We ran DFT (r2SCAN) on K4ThO4 (C2/m) and found that its volume is 20.9 A^3/atom. We ran MACE-MPA-0 (machine-learned potential) on CoNi3Al4 (Pmmm) (-1% isotropic strain within the (100) plane) and found that its volume is 11.8 A^3/atom. When MgYScHfO6 (R3) (-1.2% isotropic strain within the (0001) plane) is calculated with DFT (r2SCAN), the volume is 12.0 A^3/atom. We ran DFT (r2SCAN) on Ba3Mg2Ga2 (Pbcm) and found that its volume is 34.2 A^3/atom.